{"compound": "BaCa2Br6", "space_group": "Pbcn", "method": "r2SCAN+rVV10", "unit cell volume (36 atoms) [Å³]": 1215}
{"compound": "orthorhombic Na3PN2O6", "space_group": "Imm2, No. 44", "method": "SevenNet-0 (machine-learned potential)", "volume of the unit cell [Å³]": 369.1, "number of formula units Z": 2}
{"compound": "Sc4ZnGa12", "space_group": "Im-3m", "method": "r²SCAN", "volume of the unit cell (Z = 2) [Å³]": 587.5, "volume per atom [Å³]": 17.28}
{"compound": "Ni3AuIn2", "space_group": "P6/mmm", "method": "GGA-PBEsol", "volume of the conventional unit cell [Å³]": 98.12, "number of atoms in the cell": 6}
{"compound": "rhombohedral Au4Zn3Cd", "space_group": "R-3m, No. 166", "method": "GGA-PBEsol", "unit cell volume (hexagonal axes, 24 atoms) [Å³]": 391.7}
{"compound": "hexagonal manganese carbodiimide", "space_group": "P6_3/mmc, No. 194", "method": "r²SCAN", "remark": "not the ground state", "volume of the unit cell [Å³]": 92.48, "number of atoms in the cell": 8}
{"compound": "cubic CuIr2P2I2", "space_group": "F-43m, No. 216", "method": "MACE-MPA-0 (machine-learned potential)", "volume of the unit cell [Å³]": 1216, "number of atoms in the cell": 56}
{"compound": "TaNbO5", "space_group": "I4mm", "method": "GGA-PBEsol", "conventional cell volume [Å³]": 262.3, "number of atoms in the cell": 14}
{"compound": "Pd3Cu", "space_group": "Pm-3m", "method": "r²SCAN", "unit cell volume [Å³]": 56.48, "number of formula units Z": 1, "volume per atom [Å³]": 14.12}
{"compound": "orthorhombic In4P3As", "space_group": "Pmm2, No. 25", "method": "GFN1-xTB (tight binding)", "unit cell volume [Å³]": 215.4, "number of atoms in the cell": 8, "volume per atom [Å³]": 26.92}
{"compound": "tetragonal AcAgSb2", "space_group": "I4/mmm, No. 139", "method": "GGA-PBEsol", "unit cell volume [Å³]": 437.8, "number of atoms in the cell": 16}
{"compound": "tetragonal ZrMoTe8", "space_group": "P422, No. 89", "method": "GGA-PBE", "conventional cell volume [Å³]": 312.2, "number of formula units Z": 1}
{"compound": "triclinic In2CrCl2F2", "space_group": "P-1, No. 2", "method": "r2SCAN+U+rVV10", "volume of the conventional unit cell [Å³]": 149.1, "number of atoms in the cell": 7}
{"compound": "tetragonal Ti4VGe3", "space_group": "I4/mcm, No. 140", "method": "r²SCAN", "unit-cell volume (Z = 4) [Å³]": 493.1, "volume per atom [Å³]": 15.41}
{"compound": "trigonal NbCrRu2N4", "space_group": "P3m1, No. 156", "method": "GGA-PBEsol", "cell volume [Å³]": 77.75, "number of formula units Z": 1}
{"compound": "orthorhombic SbBrF2", "space_group": "Cmc2_1, No. 36", "method": "r2SCAN+D4", "volume of the conventional unit cell [Å³]": 367.8, "number of atoms in the cell": 16}
{"compound": "tetragonal calcium hydride", "space_group": "P4_2/mnm, No. 136", "method": "PBEsol+D3", "unit cell volume (6 atoms) [Å³]": 88.44, "volume per atom [Å³]": 14.74}
{"compound": "hcp La", "space_group": "P63/mmc", "method": "r²SCAN", "unit cell volume [Å³]": 75.97, "number of atoms in the cell": 2}
{"compound": "hexagonal ScTiN", "space_group": "P-6m2, No. 187", "method": "HISS+SOC", "cell volume (Z = 2) [Å³]": 82.08}
{"compound": "AgInTeSe", "space_group": "P21", "method": "r²SCAN", "cell volume V (Z = 4) [Å³]": 498.0}
{"compound": "orthorhombic La2WO6", "space_group": "Ccce, No. 68", "method": "GGA-PBE", "unit cell volume [Å³]": 551.5, "number of formula units Z": 4}
{"compound": "orthorhombic Ba2CuSi", "space_group": "Cmcm, No. 63", "method": "r²SCAN", "unit-cell volume [Å³]": 452.5, "number of atoms in the cell": 16}
{"compound": "cubic YCu5", "space_group": "F-43m, No. 216", "method": "r²SCAN", "volume of the conventional unit cell [Å³]": 339.7, "number of atoms in the cell": 24, "volume per atom [Å³]": 14.15}
{"compound": "orthorhombic IrCuAl", "space_group": "Imma, No. 74", "method": "MACE-MPA-0 (machine-learned potential)", "conventional cell volume (12 atoms) [Å³]": 173.9, "volume per atom [Å³]": 14.49}